Calculated properties

[r²SCAN] SmNi2P2 (I4/mmm): density ρ = 7.62 g/cm^3, E_hull (compound itself excluded from the hull) = -16 meV atom⁻¹, electronic density of states at the Fermi level N(EF) = 0.33 per eV per atom
[LDA] As (Cmce), 2D sheet, 1 layer thick: theoretical band gap = 0.26 eV [experiment: bulk As (black arsenic, Cmce): band gap 0.3 eV (direct, bulk)]